Simulation summary

## ZnGa2Se3S (space group Cm)
PET-OMat-S+D3(BJ) (machine-learned potential) results
unit cell volume: 319.3 Å³
number of formula units Z: 2

## hexagonal ordered Mg$_{0.5}$Zn$_{0.5}$O (space group P$\bar{6}$m2, #187)
DFT-HSE06 results
unit cell volume (4 atoms): 44.76 Å³
volume per atom: 11.19 Å³

## monoclinic RbCa$_{23}$Zr$_3$TaO$_{32}$ (space group Cm, #8)
r²SCAN0 results
unit cell volume: 1734 Å³
number of formula units Z: 2

## triclinic CuNiF$_7$ (copper nickel fluoride) (space group P$\bar{1}$, #2)
DFT-r2SCAN results
unit cell volume (Z = 2): 218.2 Å³

## TiMoSi (space group P4/nmm)
DFT-PBEsol results
unit cell volume (Z = 2): 90.76 Å³

## rhombohedral SnSi$_3$Ge$_4$ (space group R3m, #160)
DFT-PBEsol results
unit cell volume (hexagonal axes): 564.1 Å³
number of formula units Z: 3

## CaCuCN (space group P4/nmm)
SCAN results
unit cell volume: 92.06 Å³
number of formula units Z: 2
volume per atom: 11.51 Å³

## tetragonal La$_2$MnO$_4$ (lanthanum manganese oxide) (space group I4/mmm, #139)
DFT-HSE06 results
remark: not the ground state
unit cell volume (Z = 2): 208.7 Å³

## monoclinic antimony(V) chloride (space group C2/c, #15)
r²SCAN+D4 results
unit cell volume: 728.6 Å³
number of formula units Z: 4

## monoclinic Au$_5$Zn$_2$ intermetallic (space group C2/c, #15)
PET-OMAD-S (machine-learned potential) results
unit cell volume: 449.7 Å³
number of formula units Z: 4

## hannebachite (Ca$_2$(SO$_3$)$_2$·H$_2$O)
DFT-r2SCAN results
unit cell volume (Z = 4): 675.5 Å³

## orthorhombic InAsSe (space group Pnma, #62)
optB86b-vdW results
unit cell volume (Z = 4): 320.2 Å³

## trigonal GeBi$_3$SbSe$_7$ (space group P3m1, #156)
rev-vdW-DF2 results
unit cell volume: 329.4 Å³
number of atoms in the cell: 12
volume per atom: 27.45 Å³

## beta′-AgZn (space group Pm-3m)
DFT-r2SCAN results
unit cell volume (2 atoms): 31.12 Å³

## Mg3PtAu2 (space group P4/mmm)
DFT-r2SCAN results
unit cell volume: 100.4 Å³
number of atoms in the cell: 6
volume per atom: 16.74 Å³

## Hf$_2$CS MAX phase (space group P6$_3$/mmc, #194)
PET-OMAD-S (machine-learned potential) results
unit cell volume: 115.9 Å³
number of atoms in the cell: 8
volume per atom: 14.49 Å³

## Mn3Co2 (space group C2/m)
MEAM (force field) results
unit cell volume (10 atoms): 116.2 Å³
volume per atom: 11.62 Å³

## monoclinic disilver carbonate
DFT-r2SCAN results
unit cell volume (12 atoms): 150.1 Å³
volume per atom: 12.51 Å³

## tetragonal MoMn$_2$Ga$_2$ intermetallic (space group I4/mmm, #139)
DFT-r2SCAN results
unit cell volume (10 atoms): 149.8 Å³

## Li2PtC2 (space group P-3m1)
DFT-HSE06 results
unit cell volume (Z = 1): 67.05 Å³
volume per atom: 13.41 Å³

## half-Heusler YNiSb
DFT-PBEsol results
unit cell volume: 246.6 Å³
number of formula units Z: 4
volume per atom: 20.55 Å³

## orthorhombic Hf$_2$VNbSi$_4$ (hafnium vanadium niobium silicide) (space group Pmmm, #47)
DFT-PBE results
unit cell volume: 128.1 Å³
number of formula units Z: 1

## perovskite strontium tantalum oxynitride
DFT-r2SCAN results
unit cell volume (Z = 4): 258.8 Å³

## tetragonal MgInN (magnesium indium nitride) (space group P4/nmm, #129)
DFT-r2SCAN results
unit cell volume (Z = 2): 108.4 Å³

## 1T-PtS2 (space group P-3m1)
revPBE results
remark: it relaxed far from the starting structure
unit cell volume (Z = 1): 91.62 Å³

## tetragonal NaAgCrO$_4$ (sodium silver chromium oxide) (space group I$\bar{4}$, #82)
DFT-r2SCAN results
unit cell volume: 240.5 Å³
number of atoms in the cell: 14
volume per atom: 17.18 Å³

## monoclinic Ca$_3$MgPAsI$_2$ (space group Pm, #6)
r²SCAN+rVV10 results
unit cell volume (8 atoms): 231.6 Å³

## trigonal AlSi$_2$C$_2$N (space group P3m1, #156)
DFT-HSE06 results
unit cell volume (6 atoms): 62.04 Å³

## rhombohedral MgB$_9$N (space group R$\bar{3}$m, #166)
DFT-HSE06 results
unit cell volume (hexagonal axes, 66 atoms): 516.1 Å³
volume per atom: 7.820 Å³

## tetragonal PdGaSb (palladium gallium antimonide) (space group P4$_2$/mmc, #131)
DFT-r2SCAN results
unit cell volume: 124.1 Å³
number of atoms in the cell: 6

## trigonal Ho$_3$ScBe$_4$Si$_4$ (holmium scandium beryllium silicide) (space group P$\bar{3}$m1, #164)
DFT-r2SCAN results
unit cell volume (Z = 1): 199.6 Å³

## trigonal Sr$_5$Ta$_4$O$_{15}$ (strontium tantalum oxide) (space group P$\bar{3}$m1, #164)
r²SCAN+rVV10 results
unit cell volume: 316.6 Å³
number of atoms in the cell: 24